{"formula": "Co2Al2PbSi", "sg": "No. 74", "xc": "GAM", "volume of the unit cell [Å³]": 365.7, "number of formula units Z": 4}
{"formula": "Ba2C3", "sg": "Pnnm", "xc": "MACE-MPA-0+D3(BJ) (machine-learned potential)", "remark": "doubtful: it relaxed to a cell whose proportions differ from the given one's by over 8%", "volume of the conventional unit cell (10 atoms) [Å³]": 225.8}
{"formula": "Ca2AgGe", "sg": "No. 38", "xc": "PBEsol", "unit cell volume (8 atoms) [Å³]": 198.4, "volume per atom [Å³]": 24.80}
{"formula": "Ga3InN4", "sg": "No. 221", "xc": "LDA", "cell volume (8 atoms) [Å³]": 80.84}
{"formula": "SnGe2Te3", "sg": "No. 8", "xc": "HSE06", "unit cell volume [Å³]": 354.5, "number of atoms in the cell": 12}
{"formula": "TaOs3", "sg": "No. 221", "xc": "r²SCAN", "unit-cell volume [Å³]": 59.60, "number of formula units Z": 1}
{"formula": "LiAsO2", "sg": "No. 45", "xc": "r²SCAN", "unit-cell volume (32 atoms) [Å³]": 460.8, "volume per atom [Å³]": 14.40}
{"formula": "YSbSe3", "sg": "No. 11", "xc": "HSE06+D3", "unit cell volume [Å³]": 267.0, "number of formula units Z": 2}
{"formula": "KI", "sg": "P63/mmc", "xc": "PBE+D3(BJ)", "volume of the unit cell (4 atoms) [Å³]": 172.0}
{"formula": "MoPtSi", "sg": "No. 62", "xc": "HSE06", "volume of the conventional unit cell [Å³]": 171.1, "number of atoms in the cell": 12}
{"formula": "Sn3GeSi10", "sg": "No. 160", "xc": "r²SCAN", "unit cell volume (hexagonal axes, 42 atoms) [Å³]": 973.0, "volume per atom [Å³]": 23.17}
{"formula": "R8 Si", "sg": "R-3", "xc": "PBE", "unit cell volume (hexagonal axes) [Å³]": 438.9, "number of atoms in the cell": 24, "volume per atom [Å³]": 18.29}
{"formula": "YGa5N6", "sg": "No. 164", "xc": "r²SCAN", "volume of the conventional unit cell (12 atoms) [Å³]": 123.3}
{"formula": "CaPd2Ag4", "sg": "No. 139", "xc": "r2SCAN+SOC", "unit cell volume [Å³]": 258.7, "number of atoms in the cell": 14}
{"formula": "GdCu3O3", "sg": "No. 81", "xc": "r²SCAN", "conventional cell volume (28 atoms) [Å³]": 387.8}
{"formula": "Ga2Al2P3As", "sg": "No. 8", "xc": "PET-OMat-S (machine-learned potential)", "unit cell volume [Å³]": 344.3, "number of formula units Z": 2}